Calculated properties

According to r2SCAN, Bi2ScRhO6 (P21/c) has an electron effective mass mn* (density of states) of 0.96 m₀, a Nc at 300 K of 2.3e+19 cm⁻³, an E_CB2 − E_CB1 of 0.00 eV, a valence-band hole effective mass of 1.6 m₀, a mdh* of 3.2 m₀ and an effective valence band density of states (300 K) of 1.4e+20 cm⁻³.